Calculated properties

crystal	symmetry	functional	remark	bulk-to-shear modulus ratio	longitudinal acoustic velocity [km/s]	transverse acoustic velocity [km/s]	average acoustic velocity [km/s]	θ_D [K]	theoretical minimum κ_L [W/mK]
Ni2Hf2Mg	P4/mbm, #127	DFT (r2SCAN)	metallic, and in good metals electrons carry most of the heat	2.48	4.42	2.26	2.54	295	0.76